DFT results

| Compound | Space group | Method | Remark | Result |
|---|---|---|---|---|
| In₂GaPSb₂ | P-4m2 | GGA-PBEsol | - | unit cell volume (12 atoms) 352.3 Å³ |
| MgHf3Zn2Al18 | Pmm2 | r²SCAN | - | cell volume (Z = 1) 395.3 Å³ |
| Zn₂HgS₃ | I2₁2₁2₁ | GGA-PBEsol | - | unit cell volume 453.7 Å³; number of atoms in the cell 24; volume per atom 18.90 Å³ |
| Co₂Pd₃Si₁₀ | I4/mmm | SevenNet-l3i5 (machine-learned potential) | doubtful: it relaxed to a cell whose proportions differ from the given one's by over 8% | unit cell volume 443.7 Å³; number of formula units Z 2; volume per atom 14.79 Å³ |
| Ca₃Ag₂Zn | P2/m | PET-OMAD-S (machine-learned potential) | - | unit cell volume 143.9 Å³; number of atoms in the cell 6 |
| Be₈PbGe₇As₄P₁₂ | P1 | r2SCANh | - | conventional cell volume (Z = 1) 586.6 Å³; volume per atom 18.33 Å³ |
| chalcopyrite AgGaS₂ | I-42d | GGA-PBEsol | - | cell volume V (Z = 4) 334.9 Å³ |
| Fe3CoPt2 | P4/mmm | HISS | doubtful: it relaxed to a cell whose proportions differ from the given one's by over 8% | unit cell volume 82.25 Å³; number of atoms in the cell 6; volume per atom 13.71 Å³ |
| SrO₂ | C2/c | GGA-PBEsol | - | volume of the unit cell 177.2 Å³; number of atoms in the cell 12 |
| WO3 | P21/c | r2SCAN+rVV10 | - | volume of the conventional unit cell 203.8 Å³; number of formula units Z 4; volume per atom 12.74 Å³ |
| Zr₃AgZn₂ | P4/mmm | r²SCAN | - | cell volume 113.5 Å³; number of formula units Z 1; volume per atom 18.92 Å³ |
| CeOTe | F-43m | r²SCAN | - | cell volume (Z = 4) 301.2 Å³ |
| CaRh4Si3 | P4/mmm | r²SCAN | - | volume of the unit cell (Z = 1) 125.9 Å³ |
| La₃RuSn | Fmmm | GGA-PBEsol | - | cell volume 1079 Å³; number of formula units Z 8; volume per atom 26.97 Å³ |
| K₄AuI₂Cl | P2/m | r²SCAN | - | volume of the conventional unit cell (8 atoms) 313.4 Å³ |
| Gd₃Au₃Bi₄ | I-43d | r²SCAN | - | unit cell volume 1050 Å³; number of formula units Z 4 |
| fluorite-type Si₂Ni | - | GGA-PBEsol | - | conventional cell volume 156.7 Å³; number of atoms in the cell 12; volume per atom 13.06 Å³ |
| Rh₃P₂ | P-4m2 | GGA-PBEsol | - | unit cell volume (5 atoms) 68.17 Å³ |
| GdNiPd₃In | R3m | SevenNet-0 (machine-learned potential) | - | unit cell volume (hexagonal axes) 316.7 Å³; number of formula units Z 3 |
| KO3Cl phase II | R3m | SevenNet-l3i5 (machine-learned potential) | - | unit cell volume (hexagonal axes, Z = 3) 268.6 Å³; volume per atom 17.91 Å³ |
| TlErCr₂O₈ | P-3m1 | r²SCAN | - | unit cell volume 212.8 Å³; number of formula units Z 1 |
| Ti2Cr | I4/mmm | MACE-MPA-0 (machine-learned potential) | - | cell volume 88.71 Å³; number of atoms in the cell 6 |
| Li₅RhO₄ | C2/m | DFT-LDA | - | unit cell volume 192.1 Å³; number of formula units Z 2 |
| CsS₂O₆F | P1 | HSE | - | unit cell volume 228.1 Å³; number of formula units Z 1 |